DFT results

We ran HSE06 on Ag₃PO₄ in P3̄m1 (uniaxial strain ∥ [112̄0]: +0.5%) and found that its computed smallest direct gap is 2.402 eV, its energy relative to the unstrained cell is 0.075 meV/atom and its uniaxial stress, positive in tension is 0.329 GPa.